DFT results

## alpha-ThSi2-type LaSi$_{2}$
DFT (r2SCAN) results
γ$_{min}$ for Γ-point modes with ω > 50 cm⁻¹: 0.93
mode Grüneisen parameter of the highest-frequency zone-center phonon: 1.14
dω/dP of the highest-frequency Γ-point mode: 5.95 cm⁻¹ per GPa
highest zone-centre vibrational wavenumber excluding the longitudinal-optical (LO) shift: 414 cm^-1
dω/dP of the highest Raman-active mode: 5.95 cm⁻¹ per GPa
bulk modulus under hydrostatic pressure: 80 GPa